Computed values

Crystal	Space group	Functional	Result
MgO	P4_2/mnm	PBEsol	conventional cell volume 99.41 Å³; number of atoms in the cell 8
SnCaSeS	R3m	r²SCAN+rVV10	conventional cell volume (hexagonal axes) 304.2 Å³; number of formula units Z 3; volume per atom 25.35 Å³
HfTi3N4	Pm-3m	SevenNet-l3i5 (machine-learned potential)	conventional cell volume 81.75 Å³; number of atoms in the cell 8
In3Ta2	P4/m	PBEsol	conventional cell volume (10 atoms) 195.1 Å³
Y2CuAl7	P4mm	r2SCAN	conventional cell volume 188.7 Å³; number of formula units Z 1; volume per atom 18.87 Å³
monoclinic NiNaO2	-	r²SCAN+U	conventional cell volume (Z = 2) 78.64 Å³
La5Bi3	P63/mcm	r2SCAN	conventional cell volume (Z = 2) 554.1 Å³
kawazulite (Bi2Te2Se)	-	r²SCAN+rVV10	conventional cell volume (hexagonal axes) 500.5 Å³; number of formula units Z 3
MnPdNi6	P4/mmm	PET-OMat-S (machine-learned potential)	conventional cell volume 93.02 Å³; number of formula units Z 1
CrZrN	P4/nmm	HSE06	conventional cell volume (6 atoms) 71.74 Å³; volume per atom 11.96 Å³
CuCoSi2As2	R3m	SevenNet-l3i5 (machine-learned potential)	conventional cell volume (hexagonal axes, Z = 3) 273.5 Å³; volume per atom 15.20 Å³
CdZnSeTe	Pmm2	PET-OMat-S (machine-learned potential)	conventional cell volume 118.7 Å³; number of formula units Z 1